Simulation summary

Zr5Ge2.25Sb0.75 in No. 193, disordered solid solution by DFT (r2SCAN) -> formation energy from the elements -0.8 eV atom⁻¹
(11-20) RbGdO2 surface in No. 166, 7.0 Å film by DFT (PBEsol) -> surface ionization potential (IP) 3.1 eV